Simulation summary

Calculations on Ge3SiO8 [C2/m] with DFT (PBE) yield a cell volume V (24 atoms) of 224.2 Å³.